DFT results

* rhombohedral antimony trisulfide (R-3c): r2SCANh (remark: doubtful: it relaxed to a cell whose proportions differ from the given one's by over 8%) cell volume (hexagonal axes) 851.7 Å³, number of atoms in the cell 30
* rhombohedral RuSc (R-3m): PET-MAD-S 1.6 (machine-learned potential) cell volume (hexagonal axes, Z = 3) 97.87 Å³, volume per atom 16.31 Å³
* monoclinic BST50 (Pm): PET-OMAD-S (machine-learned potential) cell volume 122.7 Å³, number of atoms in the cell 10
* orthorhombic V2CrCs2O8 (Pba2): PBE+U cell volume (Z = 2) 509.1 Å³
* orthorhombic TaSrNO2 (Pmm2): PET-MAD-S 1.6 (machine-learned potential) cell volume 65.88 Å³, number of atoms in the cell 5
* Ti2CIn MAX phase: PET-OMat-S (machine-learned potential) cell volume 121.7 Å³, number of atoms in the cell 8
* orthorhombic W4SiC3 (Fmm2): OFR2 cell volume 373.0 Å³, number of formula units Z 4
* orthorhombic InZnAg2Ca (Imm2): DFT (r2SCAN) cell volume 217.8 Å³, number of formula units Z 2
* ZrSe (Cmcm): DFT (LDA) cell volume 151.4 Å³, number of atoms in the cell 8
* Be3ZnO4 (I-42m): DFT (PBE) cell volume (Z = 2) 130.3 Å³, volume per atom 8.144 Å³
* monoclinic ordered Cd0.5Hg0.5S (P21): Stillinger-Weber (force field) cell volume 399.7 Å³, number of atoms in the cell 16
* rhombohedral PbNiF6 (R-3): DFT (PBEsol) cell volume (hexagonal axes, Z = 3) 327.3 Å³